Simulation summary

At the HISS level, TaFeNiAl (space group #119) shows a density of states within about 0.4 eV of the Fermi level of 0.150 states/eV per atom, a spin polarisation near the Fermi level of 82.77 % and a largest spin moment on one atom of 1.709 μB. According to r2SCAN+rVV10, Tl<sub>2</sub>SrHgBr<sub>6</sub> (space group #146) has an energy above hull of 80 meV/atom, a cohesive energy of 2.84 eV/atom, a density of 5.61 g/cm³ and a formation energy with spin-orbit coupling of -1.170 eV/atom.